First-principles data

We ran r2SCAN on VMoP (Pnma) and found that its V 3d PDOS per atom integrated over occupied states is 4.1, its occupied V 3d band center relative to the Fermi level is -2.41 eV, its Mo 4d PDOS per atom integrated over occupied states is 5.4, its occupied Mo 4d band center relative to the Fermi level is -3.21 eV, its P 3p PDOS per atom integrated over occupied states is 3.6 and its occupied P 3p band center relative to the Fermi level is -5.55 eV.

When C14H11Br2Cu2N5 (P-1) is calculated with r²SCAN+rVV10, the E_hull is 202 meV atom⁻¹, the crystal binding energy relative to isolated atoms is 5.03 eV/atom and the mass density is 2.44 g cm⁻³.

When the Mg_Al defect in monoclinic Y₄Al₂O₉ (on the 4e position, fractional coordinates 0.35, 0.68, 0.89) is calculated with r²SCAN with HSE06 band edges, the 0–0 transition energy for electron capture starting from charge state 0 is 4.51 eV, the reorganisation energy λ for electron capture by a centre of charge 0 is 1.52 eV, the mean phonon energy E_ph for capture of an electron by the 0 charge state is 59 meV, the lower limit of the Huang-Rhys parameter for electron capture at q = 0 is 25.7, the configuration-coordinate crossing-point barrier for electron capture by the 0 charge state is 1.47 eV and the peak emission energy E_em for electron capture at charge 0 (if radiative) is 2.99 eV.

We ran r²SCAN with spin–orbit coupling on holes in Au3SbS3 (R3c) and found that its maximum PF/τ at 300 K is 4.4 ×10¹⁰ W/(m K² s), its maximum PF/τ at 600 K is 12 ×10¹⁰ W/(m K² s) and its maximum PF/τ at 900 K is 17 ×10¹⁰ W/(m K² s).

When iron sesquioxide (Fe₂O₃) (R-3c) is calculated with HSE03, the net magnetization is 0.40 μB per atom. When it is measured, the saturation moment per atom is 0.002 μB (α (hematite), in a saturating field, along perpendicular to [111], weak ferromagnetic moment of canted antiferromagnet).

When K₄W₃Mo₃O₂₀ (P2₁/m) is calculated with r²SCAN+U+rVV10, the mass density is 5.01 g cm⁻³ and the energy above the lowest-energy combination of other phases is 31 meV atom⁻¹.

When BeB₉O₁₃(OH)₃ (P1) is calculated with r2SCAN, the bulk modulus B is 147 GPa.

When HfGa₂ (Imma) is calculated with r2SCAN, the mean Hf Bader volume is 15.6 Å^3 and the mean Ga Bader volume is 17.7 Å^3.

When CaYGa₃O₇ (Cmm2) is calculated with r2SCAN, the ⟨ε_∞⟩ is 3.41.

We ran r2SCAN on Sr₂Pd₆SiB (R-3m) and found that its principal EFG component V_zz at the Sr site is 0.32 ×10²¹ V/m², its quadrupole asymmetry parameter for strontium is 0.00, its magnitude of C_Q(Sr) is 2.33 MHz, its highest ν_NQR(Sr) is 0.388 MHz, its principal EFG component V_zz at the Pd site is -7.96 ×10²¹ V/m² and its quadrupole asymmetry parameter for palladium is 0.22.

We ran r2SCAN on K₂PaNpO₆ (Fm-3m) and found that its E_hull is 19 meV atom⁻¹, its crystal binding energy relative to isolated atoms is 6.12 eV/atom, its mass density is 6.63 g cm⁻³ and its formation energy with SOC is -3.196 eV/atom.

When AgIBr₆ (Fm-3m) is calculated with PBEsol, the DOS near E_F (about ±0.2 eV) is 0.325 states/eV per atom, the isotropic shear modulus μ (Hill approximation) is 8.73 GPa, the modulus of elasticity (Hill average) is 23.86 GPa, the elastic stiffness coefficient c11 is 64.99 GPa, the elastic stiffness coefficient c12 is 12.07 GPa and the elastic stiffness coefficient c44 is 3.21 GPa.

When cubic InP (111)B grown on orthorhombic SrCaGe (001) is calculated with r²SCAN+rVV10, the work of separation is 1.53 J m-2, the minimum interfacial distance is 2.54 angstrom and the interfacial dipole is 1.31 eV.

We ran r2SCAN on La₃Cu₄As₄O₂ (I4/mmm) and found that its g(E_F) is 0.23 per eV per atom.

When BaYAgSe₂S (Cmcm) is calculated with r²SCAN+rVV10, the Pugh's ductility index (B/G) is 1.72, the speed of sound (longitudinal) is 4.14 km s⁻¹, the S-wave velocity V_S is 2.37 km s⁻¹, the average sound speed v_avg is 2.63 km s⁻¹, the Debye temperature is 266 K and the κ_L,min is 0.57 W/(m·K).

When monoclinic indium tantalate is calculated with r²SCAN+rVV10, the formation enthalpy is -2.68 eV/atom.

When Am₂SnS₅ (Pbam) is calculated with r2SCAN, the formation enthalpy is -1.43 eV/atom.

When a Na contact on AlGaN₂ (000-1) is calculated with r2SCAN, the interfacial energy per unit area (γ_int) is 1.70 J m-2.

We ran r2SCAN on Zr3RhGa5 (P-62m) and found that its principal EFG component V_zz at the Zr site is -4.06 ×10²¹ V/m², its quadrupole asymmetry parameter for zirconium is 0.82, its magnitude of C_Q(Zr) is 17.3 MHz, its highest ν_NQR(Zr) is 4.71 MHz, its principal EFG component V_zz at the Rh site is 0.65 ×10²¹ V/m² and its quadrupole asymmetry parameter for rhodium is 0.00.

We ran r2SCAN on Y₂HfIr₂In₃ (Amm2) and found that its volume is 21.9 Å3/atom.

When Lu₂ZrO₅ (C2/c) is calculated with r2SCAN, the net magnetization is 0.00 μB per atom.

We ran r2SCAN on PdAgZn₄ (F-43m) and found that its N_4d(E_F) of Pd in states/(eV·Pd atom) is 0.19, its N_4d(E_F) of Ag in states/(eV·Ag atom) is 0.049 and its N_3d(E_F) of Zn in states/(eV·Zn atom) is 0.007.

When the Cu3Au-type HfIr₃ (100)/cubic BaS (100) contact is calculated with r²SCAN+rVV10 with HSE06 band edges (remark: this method failed a lab check: a barrier's change between two metals on one substrate), the E_c − E_F at the interface is 0.330 eV and the E_F − E_v at the interface is 2.74 eV.

We ran r2SCAN on Sc₂AgGa₂ (C2/m) and found that its Ga 4p PDOS per atom integrated over occupied states is 2.7 and its occupied Ga 4p band center relative to the Fermi level is -2.37 eV.

When CaGa2P2 (R-3m) is calculated with r2SCAN, the E_hull is 0.0 meV atom⁻¹, the crystal binding energy relative to isolated atoms is 3.72 eV/atom and the mass density is 3.83 g cm⁻³. When CaGa2P2 (hexagonal, P63/mmc) is measured, the density is 3.853 g/cm³ (single crystal, 200 K, X-ray density).

We ran HSE06 on Sr2MgZn (P4mm) and found that its minimum optical phonon frequency ω_min at the Γ point (imaginary modes negative) is 53.39 1/cm.

We ran r²SCAN+rVV10 on La4RhPtBr2 (P2/m) and found that its worst-axis resistivity scaling figure of merit ρ_0 × λ is 146 ×10⁻¹⁶ Ω m².

We ran evGW0@r²SCAN on BaTaNbO₆ (Cm) and found that its calculated lowest direct bandgap is 6.104 eV.

We ran HSE06 with spin–orbit coupling on p-type conduction in Li₄P₄O₈N₄H₄·4H₂O (P-1) (remark: The holes are so heavy that they may hop rather than move in bands, which the calculation assumes) and found that its maximum PF/τ at 300 K is 1.2 ×10¹⁰ W/(m K² s), its maximum PF/τ at 600 K is 0.70 ×10¹⁰ W/(m K² s) and its maximum PF/τ at 900 K is 0.48 ×10¹⁰ W/(m K² s).

When the (001) face of indium gallium zinc oxide (ZnInGaO₄) (Cmcm) (top layer a half-occupied layer of InO₂, then ZnGaO₂) is calculated with r2SCAN, the outward displacement of the outermost In atoms relative to the slab centre is -0.28 angstrom.

We ran r²SCAN+U on SrCo₂(PO₄)₂ (P-1) and found that its Pugh's ductility index (B/G) is 2.12, its speed of sound (longitudinal) is 5.77 km s⁻¹, its S-wave velocity V_S is 3.10 km s⁻¹, its average sound speed v_avg is 3.46 km s⁻¹, its Debye temperature is 452 K and its κ_L,min is 1.3 W/(m·K).

When TlPbPuBr6 (P-31c) is calculated with HSE06, the calculated electronic band gap is 3.16 eV.